Simulation summary

triclinic C9H13N4NdO9 (#2)
functional: r2SCAN+rVV10
cell volume V: 640.1 Å³
number of atoms in the cell: 72

MgZr2O5 (Cmcm)
functional: HSE06 hybrid DFT
cell volume V: 428.9 Å³
number of formula units Z: 4

VO (P63/mmc)
functional: r2SCAN+U
cell volume V (Z = 2): 39.92 Å³

trigonal GeSi2 (#164)
functional: DFT (PBE)
cell volume V: 129.3 Å³
number of formula units Z: 2

orthorhombic ZrPt2In intermetallic (#47)
functional: DFT (PBEsol)
cell volume V (Z = 1): 72.53 Å³
volume per atom: 18.13 Å³

C15 NbCo2 (Fd-3m)
functional: optB86b-vdW
cell volume V: 297.4 Å³
number of formula units Z: 8

orthorhombic Ga2PSb (#26)
functional: r2SCAN meta-GGA
cell volume V: 193.8 Å³
number of formula units Z: 2

In2HfCl6 (P-3m1)
functional: SCAN+rVV10
cell volume V (Z = 1): 241.5 Å³

trigonal Mg2In2Se3Te2 (#164)
functional: PET-OMAD-S+D3(BJ) (machine-learned potential)
cell volume V: 238.0 Å³
number of formula units Z: 1

tetragonal silver aluminium oxide (AgAlO2) (#122)
functional: MACE-MPA-0 (machine-learned potential)
cell volume V (Z = 4): 211.1 Å³

rhombohedral Pb2SSe (#166)
functional: MACE-MPA-0 (machine-learned potential)
cell volume V (hexagonal axes): 344.6 Å³
number of formula units Z: 3

Cs4SnBr6 (R-3c)
functional: r2SCAN+rVV10
cell volume V (hexagonal axes): 2737 Å³
number of atoms in the cell: 66